Crystal	Symmetry	System	Functional	Remark	Result
Ag2MnP2S6	C2/c	at 300 K	r²SCAN+rVV10	-	cutoff frequency for 50% of the phonon heat transport in 100 nm grains 44 cm⁻¹; cutoff frequency for 90% of the phonon heat transport in 100 nm grains 122 cm⁻¹
K4CuAgSb2	C2/m, No. 12	-	r²SCAN+rVV10	-	calculated direct gap E_g^dir 1.53 eV; calculated E_gap with SO coupling 1.32 eV
cubic ZrRh3(111) contact to trigonal SrSb2O6(11-20)	-	-	r²SCAN+rVV10 with HSE06 band edges	this method failed a lab check: a barrier's change between two metals on one substrate	electron barrier height 0.732 eV; hole barrier height 4.12 eV
Mg4Bi	I4/m, No. 87	-	r²SCAN	-	G 19.0 GPa; Young's modulus (Y) 49.5 GPa; Poisson's coefficient ν 0.30; density 4.25 g/cm^3; bulk modulus 41.8 GPa; universal anisotropy 0.25
Nb3N	Pnma, No. 62	dilute P solute	r²SCAN	-	N-site substitutional solution enthalpy of P -0.35 eV; ΔH_sol(P on N site) at saturation 2.56 eV; volume change per P atom substituting for N 10.9 Å^3
VTe4Br	C2/c, No. 15	-	r²SCAN+rVV10	-	V 3d electron count per atom (filled states) 4.1; VBM-referenced center of mass of the occupied V 3d partial DOS -1.64 eV; Te 5s electron count per atom (filled states) 1.9; VBM-referenced center of mass of the occupied Te 5s partial DOS -11.16 eV; Te 5p electron count per atom (filled states) 4.0; VBM-referenced center of mass of the occupied Te 5p partial DOS -2.98 eV
InSb2S4Cl	C2/m	-	HSEsol	-	formation enthalpy -0.54 eV per atom
Ir3AlSi3	P4_1, No. 76	-	PBEsol	-	G 103 GPa; Young's modulus (Y) 265 GPa
PtNiCu3Al5	P4mm	-	MS-B86bl	-	calculated energy gap 0.00 eV
γ-Si3N4	Fd-3m, No. 227	phosphorus at the silicon position, 8a (0.12, 0.12, 0.12)	r²SCAN with HSE06 band edges	-	(-/+) CTL above the VBM 4.34 eV; (-/+) CTL below the CBM 0.41 eV
Sr3Y2UN6	C2/m	-	r²SCAN shifted to the HSE06 gap	-	calculated absorption edge offset above E_g 0.08 eV; direct absorption onset at α = 10 μm⁻¹ 2.59 eV; optical absorption coefficient for vertical transitions at a wavelength of 589 nm 0.00 per μm; maximum theoretical PV efficiency for a 0.5-micrometer-thick absorber (direct absorption only) 13.3 %
BaCdOS	P6_3mc, No. 186	-	HSE06+BSE	-	refractive index at λ = 589 nm from the Bethe–Salpeter equation 2.501
CaMo3O(PO4)3	P2_1/m, No. 11	-	r²SCAN+U	-	bulk modulus 81 GPa
Sc14HfTi	Amm2, No. 38	-	r²SCAN	-	Sc 3d partial density of states at the Fermi level per eV per Sc atom 0.73; Hf 5d partial density of states at the Fermi level per eV per Hf atom 0.85; Ti 3d partial density of states at the Fermi level per eV per Ti atom 1.07
TiO2(100) [P4_2/mnm]/cubic Gd2O3(110) junction	-	-	r²SCAN+rVV10 with HSE06 band edges	4f levels left out	VBO (TiO2 relative to Gd2O3) 0.114 eV; CBO (TiO2 relative to Gd2O3) -1.90 eV
CeZrTaN3	P2_1/m, No. 11	-	HSE06	-	calculated energy gap 0.00 eV